Computed values

Crystal; Space group; System; experiment; Functional; Remark; Result
Y₂NaKCl₈; P2/m; -; -; r2SCAN+rVV10; -; volume 28.7 A^3/atom
Ga₄NAs₂Sb; I4̄2m; at 1 GPa; -; LDA; -; calculated bandgap energy 0.42 eV
VSi₄; Im3̄m; -; -; PBEsol+DMFT; -; "largest screened d-shell local moment in the paramagnetic phase 0.130 Bohr magnetons; largest unscreened (instantaneous) d-shell local moment 1.812 Bohr magnetons; quasiparticle mass enhancement 1/Z 1.088"
Ta2V3W; R-3m; neutral Ta vacancy, 24-atom cell, from the pure elements; -; r2SCAN+D3(BJ)-ATM; -; defect formation energy 7.15 eV
ordered Cd₀.₅Zn₀.₅Se; Cm; interstitial Se (Seᵢ); -; r2SCAN+rVV10 with HSE06 band edges; -; "E(1+/0) - E_VBM 0.31 eV; E_CBM - E(1+/0) 1.54 eV"
AuCu₄; C2/m; -; -; r2SCAN; -; elastic stiffness constant C46 20.2 GPa
La2AuSn; Amm2; -; -; r2SCAN; -; "plasma frequency 2.45 eV; √⟨v_F²⟩ 2.93 ×10⁵ m/s; electrical resistivity times electron MFP 26.6 ×10⁻¹⁶ Ω m²; ωp,min 1.85 eV; max. plasma freq. 2.89 eV; product of resistivity and electron mean free path along the most favourable axis 21.9 ×10⁻¹⁶ Ω m²"
Pd₄CaO₈; R3̄m; under biaxial strain of -3% in the (0001) plane; -; r2SCAN; -; volume 13.7 A^3/atom
Mg3AsClI2; Pm; -; -; r2SCAN; -; static εr 6.7
Hg₂BeTe₃; Cmc2₁; -; -; optB86b-vdW; doubtful: it includes the strain energy of another functional's geometry; formation enthalpy -0.16 eV atom⁻¹
Ga₄ZnSc₅; P4/mmm; -; -; r2SCAN; -; "average partial charge on scandium by Bader partitioning 1.39 e; average partial charge on zinc by Bader partitioning -1.31 e; average partial charge on gallium by Bader partitioning -1.40 e"
NiY₂La; Pnma; -; -; r2SCAN; -; density of states at the Fermi level 0.66 per eV per atom
Cr₂PdRbO₈; P3̄; -; -; HSE06; -; magnitude of the largest Pd magnetic moment within atomic spheres 0.54 Bohr magnetons
MnCs₂Te₂; Ibam; -; -; r2SCAN+rVV10; -; "elastic stiffness constant C11 27.7 GPa; elastic stiffness constant C12 12.5 GPa; elastic stiffness constant C13 11.3 GPa; elastic stiffness constant C22 33.5 GPa; elastic stiffness constant C23 6.0 GPa; elastic stiffness constant C33 40.5 GPa"
rock-salt EuS; -; -; bulk modulus 61 GPa (cubic); r2SCAN+rVV10; -; "volume scaling exponent of the magnetic moment 0.05; inverse volume compressibility 56.9 GPa"
GaMoNb₁₄; P4/mmm; -; -; r2SCAN; -; "per-atom electron population of the occupied Ga(4p) states 2.3; normalized first moment of the occupied Ga 4p projected density of states about EF -2.73 eV"
CoMnGe; P6₃mc; -; -; r2SCAN+DMFT at 600 K with a fixed double counting, paramagnetic, with an assumed rate for phonons; -; "ρ_DMFT(600 K) 151 uOhm cm; thermopower S (DMFT, PM phase, 600 K) 19 μV K⁻¹"
Cu3In2CrO6; P63/mcm; -; -; r2SCAN+U; -; volume 12.8 A^3/atom
ZnEuSrTe₃; Cmcm; -; -; r2SCAN+rVV10; -; "per-atom electron population of the occupied Eu(5d) states 1.5; per-atom electron population of the occupied Eu(4f) states 7.0; mean energy of the filled europium 4f states measured from the valence band edge -0.17 eV; per-atom electron population of the occupied Zn(3d) states 10; mean energy of the filled zinc 3d states measured from the valence band edge -8.43 eV; per-atom electron population of the occupied Te(5s) states 1.8"
Bi₄InSr; Cmcm; -; -; r2SCAN+rVV10; -; formation enthalpy -0.26 eV atom⁻¹
KNaGdNbO5; P4/nmm; (100) surface, ending in 2 O over KNaGdNbO, from the bulk band edges; -; r2SCAN; -; surface electron affinity (EA) 0.26 eV
Rh₂ScB₂; I4/mmm; -; -; r2SCAN; -; "CIE 1976 lightness 80; CIELAB red-green coordinate a* -2; yellowness (b*) 6; chroma C* 6"
CrSb₂F; I4/mmm; -; -; r2SCAN; -; net spin moment 0.00 Bohr magnetons per atom
La2AgZn; Pmm2; -; -; r2SCAN; -; "avg. Bader vol. (La) 25.1 Å^3; avg. Bader vol. (Ag) 29.0 Å^3; avg. Bader vol. (Zn) 26.4 Å^3"
hexagonal-diamond Ge; P6₃/mmc; substitutional In (InGe), at the allowed chemical potentials that minimize its formation energy; -; r2SCAN with HSE06 band edges; -; defect formation enthalpy with the Fermi energy at midgap 0.40 eV
ScNbSi; Pnma; (001) surface; -; r2SCAN; -; surface energy γ 1.92 J/m^2
Sn₄MoTi; I4/mcm; -; -; r2SCAN; -; "avg. Bader vol. (Ti) 12.2 Å^3; avg. Bader vol. (Mo) 18.6 Å^3; avg. Bader vol. (Sn) 24.8 Å^3"
LaNiPH2; P63/mmc; -; -; r2SCAN; -; formation enthalpy -0.88 eV atom⁻¹
Ca2PdSn; Amm2; -; -; r2SCAN; -; "plasma frequency 3.72 eV; √⟨v_F²⟩ 5.29 ×10⁵ m/s; electrical resistivity times electron MFP 20.1 ×10⁻¹⁶ Ω m²; ωp,min 2.52 eV; max. plasma freq. 5.35 eV; product of resistivity and electron mean free path along the most favourable axis 11.0 ×10⁻¹⁶ Ω m²"
Ti₂HfSi; Cmcm; -; -; r2SCAN; -; "plasma frequency 3.26 eV; √⟨v_F²⟩ 2.90 ×10⁵ m/s; electrical resistivity times electron MFP 13.8 ×10⁻¹⁶ Ω m²; ωp,min 1.92 eV; max. plasma freq. 4.19 eV; product of resistivity and electron mean free path along the most favourable axis 8.28 ×10⁻¹⁶ Ω m²"
Cr₃Ca₂O₈; P1̄; -; -; r2SCAN + spin-orbit coupling; -; spin-only magnetisation 0.46 T
Zn₄OS₃; P4̄3m; -; -; a model fitted to full electron-phonon transport (PBEsol, on bands fitted to HSE06's, with spin-orbit coupling); -; peak directionally averaged thermoelectric power factor for holes, predicted by a model fit to full matrix elements 12 μW/(cm K²)